DFT results

formula & symmetry & case & method & remark & result \\
\hline
Sc-Ti compound Sc8Ti & I4/mmm & - & DFT-r2SCAN & - & interband ε2 (0.5 eV) 67; interband ε2 (0.75 eV) 43; interband ε2 (1 eV) 29; interband ε2 (1.25 eV) 24; interband ε2 (1.5 eV) 19; interband ε2 (2 eV) 13 \\
TmFe2O4 (thulium iron oxide) & R-3m & (01-15) face, terminated by Fe over O, O and Tm & DFT-r2SCAN & - & surface energy 1.08 J/m² \\
Sr-Ni-Cu-In compound SrNiCuIn & R3m & - & DFT-r2SCAN & - & mean Bader basin volume (Sr) 21.7 Å³; mean Bader basin volume (Ni) 20.7 Å³; mean Bader basin volume (Cu) 20.4 Å³; mean Bader basin volume (In) 26.9 Å³ \\
NaGaOSe & Pmc21 & - & r2SCAN shifted to the HSE06 gap & - & onset of direct absorption at 1 per μm 3.47 eV; calculated onset above band gap 0.15 eV; onset of direct absorption at 10 per μm 4.20 eV; direct absorption at 589 nm 0.00 per μm; efficiency of an ideal solar cell 0.5 μm thick by direct absorption 1.3 % \\
CuTlSeS & P-4 & - & SCAN & doubtful: it includes the strain energy of another functional's geometry & formation energy -0.29 eV per atom \\
Rh-Ag-Zn compound RhAgZn4 & C2/m & - & DFT-r2SCAN & - & width of hyperbolic range 0.00 eV; mean interband ε2 from 800 to 2500 nm 32 \\
Ba2FeS3 (barium iron sulfide) & Pnma & - & r2SCAN+rVV10 & - & electrons per atom (filled shells, Ba 5p) 6.0; band centre from the valence band top (filled shells, Ba 5p) -13.14 eV; electrons per atom (filled shells, Fe 3d) 6.4; band centre from the valence band top (filled shells, Fe 3d) -3.27 eV; electrons per atom (filled shells, S 3p) 5.3; band centre from the valence band top (filled shells, S 3p) -3.02 eV \\
KGd(SeO4)2 & P-3m1 & - & DFT-r2SCAN & - & magnetic moment 0.58 μB per atom \\
KPb4V3O12 & P-3 & - & DFT-HSE06 & - & magnetic moment 0.00 μB per atom \\
CsVS2 & C2/c & at 300 K & r2SCAN+rVV10 & - & median speed (heat carriers along the best direction) 2.2 km/s; median lifetime (heat carriers along the best direction) 2.7 ps \\
Y2GeMoO8 & I-4 & - & DFT-r2SCAN & - & mean Bader basin volume (Y) 11.8 Å³; mean Bader basin volume (Ge) 7.2 Å³; mean Bader basin volume (Mo) 9.3 Å³; mean Bader basin volume (O) 12.9 Å³ \\
AgCuHgGeSe4 & I-4 & ε_biax = +0.5% in the (100) plane & DFT-r2SCAN & - & lowest optical phonon at the zone centre (negative if imaginary) 24.65 cm⁻¹ \\